Simulation summary

Compound; Symmetry; System; Functional; Remark; Result
Au1 Mg5 Pd2; Pbam; -; DFT-r2SCAN; -; "field gradient Vzz (Pd) -1.02 ×10²¹ V/m²; quadrupole coupling size (Pd) 16.3 MHz; highest NQR line (Pd) 4.86 MHz"
C₁₄H₁₀N₄; P2₁/c; -; r²SCAN+rVV10 shifted to the HSE06 gap; -; "onset of direct absorption at 1 per μm 5.17 eV; calculated onset above band gap 0.05 eV; onset of direct absorption at 10 per μm 5.46 eV; direct absorption at 589 nm 0.00 per μm; efficiency of an ideal solar cell 0.5 μm thick by direct absorption 0.0 %"
Pd2 Zn2 Zr1; P4/mbm; (100) facet, 11.0 Å thin film; DFT-r2SCAN; -; density of states within about 0.2 eV of the Fermi level 0.670 states/eV per atom
Ba2 Ga1 In1 S5; Cmc2₁; -; r²SCAN+rVV10; -; "mean Bader basin volume (Ba) 25.6 Å³; mean Bader basin volume (In) 15.8 Å³; mean Bader basin volume (Ga) 12.7 Å³; mean Bader basin volume (S) 29.5 Å³"
AsSe2; P21; (10-1) surface; r²SCAN+rVV10; -; surface energy 0.2 J/m²
Nb2 Ni3 Si1; P6₃/mmc; -; DFT-r2SCAN; metallic, and in good metals electrons carry most of the heat; "bulk over shear modulus 1.87; longitudinal sound speed 6.76 km/s; transverse sound speed 3.78 km/s; mean sound speed 4.21 km/s; Debye temperature 534 K; minimum lattice thermal conductivity 1.4 W/(m K)"
Bi1 O6 Sb1 Sc1; P3̄1c; -; DFT-r2SCAN; -; "wavelength (dip in reflectance) 400 nm; reflectance (dip in reflectance) 9 %"
Cs6 Ge2 Pd1 S8; P1̄; -; rev-vdW-DF2; -; "density 3.90 g/cm³; energy above competing phases 5 meV/atom"